First-principles data

BaNb2O4 in Pbcm, electrons by r2SCAN+SOC (remark: The undoped crystal's own electrons and holes change the coefficient by 10 μV/K or more up to 10¹⁸ per cm³ at 900 K, and the second set's often at heavier doping and lower temperature too. Those values hang on the gap, and on giving electrons and holes the same relaxation time. r2SCAN usually makes a gap too narrow) -> Seebeck coefficient at 300 K (doping 1e+18 per cm³) -664 μV/K, Seebeck coefficient at 300 K (doping 1e+19 per cm³) -466 μV/K, Seebeck coefficient at 300 K (doping 1e+20 per cm³) -270 μV/K, Seebeck coefficient at 300 K (doping 1e+21 per cm³) -94 μV/K
hexagonal dysprosium trihydride, n-type conduction by HSE -> Seebeck coefficient at 300 K (doping 1e+18 per cm³) -370 μV/K, Seebeck coefficient at 300 K (doping 1e+19 per cm³) -190 μV/K, Seebeck coefficient at 300 K (doping 1e+20 per cm³) -57 μV/K